First-principles data

At the r2SCAN+rVV10 level, CoSi2(111) deposited on Pr(0001) shows a separation work of 3.87 J/m², a d_min (film–substrate) of 2.96 Å and a Φ(film) − Φ(substrate) of 1.88 eV. At the r2SCAN+rVV10 level, In(110) deposited on ZrB2(10-11) shows a separation work of 1.85 J/m², a d_min (film–substrate) of 2.31 Å and a Φ(film) − Φ(substrate) of -0.10 eV. According to r2SCAN+rVV10, GaAs(111)B deposited on TeO2(100) has a separation work of 0.95 J/m², a d_min (film–substrate) of 1.82 Å and an interface dipole Δ of 0.92 eV. According to r2SCAN+rVV10, Pm-3m SrMg(110) on I41/amd TiO2(101) (remark: this method failed a lab check: work of separation) has a separation work of 1.89 J/m². According to r2SCAN+rVV10, ScAl3(110) deposited on Nb(110) has a separation work of 3.28 J/m², a d_min (film–substrate) of 2.61 Å and a Φ(film) − Φ(substrate) of -0.601 eV. At the r2SCAN+rVV10 level, Zr(10-10) deposited on CaSO4(001) (remark: this method failed a lab check: work of separation) shows a separation work of 0.755 J/m². At the r2SCAN+rVV10 level, CaO(100) deposited on CaMg2N2(10-11), coincidence cell 2 shows a separation work of 1.20 J/m², a d_min (film–substrate) of 2.00 Å and an interface dipole Δ of -0.375 eV. According to r2SCAN+rVV10, Mo(100) deposited on SrCeN2(10-14) (remark: this method failed a lab check: work of separation) has a separation work of 2.46 J/m². According to r2SCAN+rVV10, AgCoO2(0001) deposited on Ta3N5(110) has a separation work of 1.33 J/m², a d_min (film–substrate) of 2.05 Å and an interface dipole Δ of 0.381 eV. At the r2SCAN+rVV10 level, GdSb(100) deposited on GaAs(110) (remark: this method failed a lab check: work of separation) shows a separation work of 0.537 J/m². At the r2SCAN+rVV10 level, VN(100) deposited on CuAl2(101) shows a separation work of 1.68 J/m², a d_min (film–substrate) of 1.90 Å and a Φ(film) − Φ(substrate) of -1.04 eV. According to r2SCAN+rVV10, Im-3m Ir3Ge7(110) on P-4m2 InGaSb2(100) [zincblende (110)] (remark: this method failed a lab check: work of separation) has a separation work of 1.33 J/m². According to r2SCAN+rVV10, TiAl3(001) deposited on HfN(100) has a separation work of 2.53 J/m², a d_min (film–substrate) of 2.27 Å and a Φ(film) − Φ(substrate) of 2.14 eV. According to r2SCAN+rVV10, InP(110) deposited on PbZrO3(100), coincidence cell 2 has a separation work of 0.677 J/m², a d_min (film–substrate) of 2.20 Å and an interface dipole Δ of 0.642 eV. At the r2SCAN+rVV10 level, GaSb(111)A deposited on Bi2Te2Se(0001) shows a separation work of 0.42 J/m² and a d_min (film–substrate) of 2.95 Å. At the r2SCAN+rVV10 level, Pt2B(10-10) deposited on Sr2Sn(001) (remark: this method failed a lab check: work of separation) shows a separation work of 2.10 J/m².